Calculated properties

DFT-PBE predicts that SrAlGeH (P3m1) (-1% biaxial strain in the (0001) plane) has a hole mass (harmonic mean over directions) of 0.216 m_e, an energy relative to the unstrained cell of 2.061 meV/atom and a mean in-plane stress, positive in tension of -1.590 GPa.
DFT-PBE predicts that orthorhombic diniobium pentoxide (Nb₂O₅) (Pbam, orthorhombic) (+1.5% equibiaxial strain in (010), other strain components zero) (remark: doubtful) has a hole mass (harmonic mean over directions) of 5.491 m_e.
DFT (r2SCAN) gives cubic perovskite potassium zinc trifluoride (-1.5% [001] uniaxial strain) (remark: doubtful) a hole mass (harmonic mean over directions) of 1.128 m_e.
DFT (LDA) predicts that trigonal cadmium metaphosphate (CdP₂O₆) (P3̄1m, trigonal) (remark: doubtful) has a hole mass (harmonic mean over directions) of 1.101 m_e.
DFT-PBEsol predicts that delafossite CuInO2 (R-3m) (remark: doubtful) has a hole mass (harmonic mean over directions) of 3.381 m_e.
DFT-PBEsol gives calcite-type scandium orthoborate (at 1.5 GPa) a hole mass (harmonic mean over directions) of 1.610 m_e.
DFT-PBE predicts that rock-salt magnesium monoxide ((111) plane strained biaxially by -3.6%) has a hole mass (harmonic mean over directions) of 0.867 m_e, an energy relative to the unstrained cell of 32.74 meV/atom and a mean in-plane stress, positive in tension of -15.89 GPa.
DFT-PBE predicts that rhombohedral TiSiC₂ (R3m, rhombohedral) has a hole mass (harmonic mean over directions) of 1.425 m_e.
DFT-PBEsol predicts that tetragonal GaB₂P₃ (I4̄m2, tetragonal) has a hole mass (harmonic mean over directions) of 0.249 m_e, a shear modulus (Hill average) of 101.0 GPa, a Young's modulus (Hill average) of 241.7 GPa, an elastic constant C11 of 280.4 GPa and an elastic constant C12 of 34.65 GPa.
DFT (r2SCAN) predicts that rock-salt lithium bromide (remark: doubtful) has a hole mass (harmonic mean over directions) of 0.917 m_e.
DFT-PBE predicts that monoclinic Ga₂Al₅PAs₆ (Cm, monoclinic) has a hole mass (harmonic mean over directions) of 0.204 m_e.
DFT (LDA) gives Al4Sb3As (P-43m) a hole mass (harmonic mean over directions) of 0.177 m_e, a shear modulus (Hill average) of 32.60 GPa, a Young's modulus (Hill average) of 82.89 GPa, a highest zone-centre vibration of the computed cell of 354.8 cm⁻¹, an energy of mixing from AlAs and AlSb in the F-43m structure of 22.40 meV/atom and a Poisson's ratio (Hill average) of 0.271.
DFT-PBE predicts that SrMg2N2 (P-3m1) (+1.6% biaxial strain in the (0001) plane) has a hole mass (harmonic mean over directions) of 0.360 m_e and a mean in-plane stress, positive in tension of 2.970 GPa.
PBE+D3 gives monoclinic ordered Mg₀.₅Zn₀.₅Se (Cm, monoclinic) a hole mass (harmonic mean over directions) of 0.389 m_e and an energy of mixing from ZnSe and MgSe in the P63mc structure of 9.083 meV/atom.
GLLB-SC gives trigonal ordered In₀.₅Ga₀.₅N (P3m1, trigonal) (+2.4% equibiaxial strain in (0001), other strain components zero) a hole mass (harmonic mean over directions) of 0.234 m_e.
DFT-PBEsol predicts that SrSc2HfO6 (Imm2) (-0.75% biaxial strain in the (001) plane) has a hole mass (harmonic mean over directions) of 1.126 m_e, an energy relative to the unstrained cell of 1.002 meV/atom and a mean in-plane stress, positive in tension of -1.719 GPa.
WC predicts that Na2Te (Fm-3m) (-0.8% biaxial strain in the (001) plane) has a hole mass (harmonic mean over directions) of 0.639 m_e, an energy relative to the unstrained cell of 0.491 meV/atom and a mean in-plane stress, positive in tension of -0.309 GPa.
BLYP gives tetragonal boron thiophosphate (BPS₄) (I4̄, tetragonal) (remark: doubtful) a hole mass (harmonic mean over directions) of 1.197 m_e.
r2SCAN+D3(BJ) gives monoclinic Mg₂CdZn₃O₆ (Cm, monoclinic) (-1.5% [001] uniaxial strain) (remark: doubtful) a hole mass (harmonic mean over directions) of 0.912 m_e.
DFT-PBEsol gives Li8PbO6 (R-3) (remark: doubtful) a hole mass (harmonic mean over directions) of 1.523 m_e.
DFT (LDA) predicts that a sheet of W2Se3Te (Pmn21) (2 layers) has a hole mass (harmonic mean over directions) of 0.418 m_e.
DFT (LDA) predicts that rhombohedral B₂AsSb (R3m, rhombohedral) (+3% [0001] uniaxial strain) has a hole mass (harmonic mean over directions) of 0.242 m_e, an energy relative to the unstrained cell of 11.95 meV/atom and a uniaxial stress, positive in tension of 8.144 GPa.
DFT-PBEsol gives CsAu (Pm-3m) (-2.4% uniaxial strain along [001]) a hole mass (harmonic mean over directions) of 0.132 m_e, an energy relative to the unstrained cell of 0.955 meV/atom and a uniaxial stress, positive in tension of -0.342 GPa.
DFT (LDA) predicts that rock-salt barium monotelluride (Fm3̄m, cubic) (-0.75% [110] uniaxial strain) has a hole mass (harmonic mean over directions) of 0.333 m_e, an energy relative to the unstrained cell of 0.264 meV/atom and a uniaxial stress, positive in tension of -0.279 GPa.
DFT (r2SCAN) predicts that rock-salt CaTe (Fm-3m) has a hole mass (harmonic mean over directions) of 0.355 m_e.
PBE+D3(BJ) predicts that cubic ordered CdTe₀.₂₅S₀.₇₅ (P4̄3m, cubic) has a hole mass (harmonic mean over directions) of 0.232 m_e.
DFT-PBE gives orthorhombic WMoSe₃Te (Imm2, orthorhombic) (remark: doubtful) a hole mass (harmonic mean over directions) of 0.975 m_e.
revPBE+D3 predicts that rutile tin(IV) oxide (at 4 GPa) has a hole mass (harmonic mean over directions) of 1.503 m_e.
DFT-PBEsol predicts that a free-standing 2D crystal of diarsenic tritelluride (As₂Te₃) has a hole mass (harmonic mean over directions) of 0.313 m_e.
DFT-PBEsol predicts that Ga2PSb (P-4m2) (on the lattice of Ga2PAs) (remark: doubtful: the gap is so narrow that the bands may be inverted) has a hole mass (harmonic mean over directions) of 0.139 m_e.
Measurements on CdS (P63mc) at ambient pressure find a hole mass of 0.8 m_e (density-of-states). DFT (LDA) predicts that greenockite (cadmium monosulfide) (at 6 GPa) has a hole mass (harmonic mean over directions) of 0.313 m_e.
DFT-PBE predicts that cubic BaSrZrPbO₆ (F4̄3m, cubic) (remark: doubtful) has a hole mass (harmonic mean over directions) of 1.262 m_e.